| crystal | symmetry | case | method | remark | result | expt. |
|---|---|---|---|---|---|---|
| La₂Ni₅C₃ | P4/mbm | - | r2SCAN | - | G-modulus 53.3 GPa; modulus of elasticity 143 GPa; Poisson ratio 0.34; crystal density 7.32 g/cc; bulk modulus (K) 147 GPa; universal anisotropy index (5G_V/GR + KV/KR − 6) 0.97 | - |
| NiPt₂ | Immm | - | r2SCAN | - | electron occupation of the 3d subshell per nickel atom 8.7; centroid of the occupied Ni 3d PDOS (EF = 0) -2.11 eV; electron occupation of the 5d subshell per platinum atom 9.0; centroid of the occupied Pt 5d PDOS (EF = 0) -3.60 eV | - |
| Rb₂KCdF₅ | Immm | - | r2SCAN | - | principal EFG component Vzz at the Rb site -6.33 ×10²¹ V/m²; η of the EFG at Rb 0.09; magnitude of the Rb quadrupole coupling constant 20.4 MHz; maximum rubidium nuclear quadrupole resonance (NQR) frequency 10.2 MHz; principal EFG component Vzz at the K site 1.45 ×10²¹ V/m²; η of the EFG at K 0.79 | - |
| Mn₂CoAl | F-43m | (110)-plane biaxial strain: +3% | r2SCAN | doubtful: the run may have ended in a false, metastable or unconverged electronic or spin state | lowest optical phonon frequency at Γ (imaginary shown as negative) 128.8 cm⁻¹ | - |
| LuNi3Cu2 | P6/mmm | - | MACE-MPA-0 (machine-learned potential) | - | average volume per atom 13.8 Å³ per atom | - |
| ScTaRu | Cmcm | - | r2SCAN | - | magnitude of the Ta quadrupole coupling constant 987 MHz; maximum tantalum nuclear quadrupole resonance (NQR) frequency 211 MHz; principal EFG component Vzz at the Ru site 0.95 ×10²¹ V/m²; η of the EFG at Ru 0.95; magnitude of the Ru quadrupole coupling constant 10.5 MHz; maximum ruthenium nuclear quadrupole resonance (NQR) frequency 2.81 MHz | - |
| C₁₄H₁₄Cl₂FeN₃O₃ | P-1 | - | HSE06 | - | computed smallest direct band-gap energy Eg,dir 3.37 eV | - |
| LiMg₂RuH₇ | P6₃/mmc | Liᵢ center | HSE06 | further charges may be stable | (0/1+) CTL above the VBM 4.28 eV; (0/1+) CTL below the CBM 0.26 eV | - |
| FeNiSn₄ | P4/mcc | - | r2SCAN | - | average volume per atom 19.0 Å³ per atom | - |
| hcp Ni | - | +1.5% axial strain in the [0001] direction | PBEsol | doubtful | net spin moment 0.62 Bohr magnetons per atom | unstrained Ni (Fm-3m): saturation moment per atom 0.6 μB (bulk) |
| In₃AlAs₂Sb₂ | P3m1 | P = 2 GPa | LDA | - | average volume per atom 28.2 Å³ per atom | - |
| NbIrCuIn | F-43m | 193Ir Mössbauer parameters | r2SCAN | - | δ(Ir) relative to metallic Ir 0.69 mm/s; quadrupolar splitting for Ir 0.00 mm/s | - |
| beta-Ga₂O₃ | - | Mg_Ga–Ca_Ga center | HSE06 | the host may rearrange around Ca_Ga–Mg_Ga(+1) | total spin moment for q = +1 1 μ_B | - |
| hexagonal boron nitride (0001)/magnesium bromide (0001) heterojunction | - | - | r2SCAN+rVV10 with HSE06 band edges | - | Ev(film) - Ev(substrate) 1.17 eV; Ec(film) - Ec(substrate) 1.23 eV | - |
| Sr2HfIrO6 | Fm-3m | - | r2SCAN | - | compression modulus 190 GPa | - |
| Cr3Si4 | I4/mmm | - | r2SCAN | - | computed band gap Eg 0.00 eV | - |
| Sr₂TiRuO₆ | Fm-3m | Va_Sr⁰ center, 40-atom host supercell | PBEsol | - | average DOS within approximately ±0.4 eV of the Fermi level 0.361 states/eV per atom; spin polarization around the Fermi energy -9.72 %; total spin moment per cell 7.272 μ_B; max. atomic spin moment ms 1.009 μ_B | - |
| Pu3Cl3F5 | P-62m | - | r2SCAN+U | - | average volume per atom 23.6 Å³ per atom | - |
| SrLa₂O₄ | Fd-3m | P_O center, substituted fraction x = 1/16 | HSE06 | doubtful: two programs disagree under PBEsol | max. atomic spin moment ms 0.593 μ_B | - |
| TmPd₂Si₂ | I4/mmm | - | r2SCAN | - | electron occupation of the 5d subshell per thulium atom 2.1; centroid of the occupied Tm 5d PDOS (EF = 0) -2.82 eV; electron occupation of the 4d subshell per palladium atom 9.3; centroid of the occupied Pd 4d PDOS (EF = 0) -4.04 eV; electron occupation of the 3p subshell per silicon atom 3.0; centroid of the occupied Si 3p PDOS (EF = 0) -3.82 eV | - |
| AgTaF₆ | P4₂/mcm | free carriers (electrons) | HSE06 + SOC | The electrons are so heavy that they may hop rather than move in bands, which the calculation assumes | Seebeck coefficient α for a doping density of 1e+18/cm³ at 300 K -622 μV K⁻¹; Seebeck coefficient α for a doping density of 1e+19/cm³ at 300 K -426 μV K⁻¹; Seebeck coefficient α for a doping density of 1e+20/cm³ at 300 K -247 μV K⁻¹; Seebeck coefficient α for a doping density of 1e+21/cm³ at 300 K -129 μV K⁻¹ | - |
| MoSeS | P-3m1 | F_S center | r2SCAN+rVV10 with HSE06 band edges | - | (0/1+) CTL above the VBM 0.58 eV; (0/1+) CTL below the CBM 0.69 eV | - |
| Sc2HfTiRu2Co2 | P4mm | +2.25% shear strain between [001] and [110] | PBEsol | - | average DOS within approximately ±0.2 eV of the Fermi level 0.406 states/eV per atom; max. atomic spin moment ms 0.000 μ_B; E_strain 1.409 meV atom⁻¹; shear stress τ 1.372 GPa | - |
| YSnF₇ | P2₁/c | Fᵢ center | r2SCAN with HSE06 band edges | - | unpaired-electron count n_unp at a net charge of +1 0.00; unpaired-electron count n_unp at a net charge of 0 1; unpaired-electron count n_unp at a net charge of -1 0.00 | - |
| Ti₃InN(100) covered by sodium(100) | - | - | r2SCAN+rVV10 | - | W_sep 0.929 J/m²; minimum distance across the interface d_min 3.24 Å; contact potential difference Φ(film) − Φ(substrate) -1.66 eV | - |
| CsAgNiF₅ | Imma | - | r2SCAN+U | - | principal EFG component Vzz at the Cs site 11.4 ×10²¹ V/m²; η of the EFG at Cs 0.16; magnitude of the Cs quadrupole coupling constant 0.948 MHz; maximum cesium nuclear quadrupole resonance (NQR) frequency 0.203 MHz; principal EFG component Vzz at the Ag site 3.46 ×10²¹ V/m²; η of the EFG at Ag 0.21 | - |
| lanthanum oxychloride/titanium nitride bromide bilayer | - | - | r2SCAN+rVV10 | - | adhesion energy 10.1 meV Å⁻²; vdW gap width 3.31 Å; interface dipole barrier -0.0168 eV | - |
| AgH₄WNS₄ | I-4 | - | MACE-MPA-0+D3(BJ) (machine-learned potential) | - | lowest optical phonon frequency at Γ (imaginary shown as negative) -73.85 cm⁻¹ | - |
| Li₃MnF₆ | P1 | - | r2SCAN+U, at 0 K, by one route | - | spontaneous polarization 33.0 μC/cm2 | - |
| Rb2KFeOF5 | I4mm | - | r2SCAN+U | - | splitting between the top valence band and the next same-spin band 0.00 eV; separation of the valence-band edges of the two spin channels 0.27 eV | - |
| Sc3TiCo4 | P4/mmm | - | r2SCAN | - | C11 221 GPa; C12 59.1 GPa; C13 61.6 GPa; C33 216 GPa; C44 68.5 GPa; C66 67.7 GPa | - |
| Ba₅Ga₂Bi | I4/mcm | - | r2SCAN | - | saturation magnetization 0.079 T; spin polarization of the density of states at the Fermi level 26 % | - |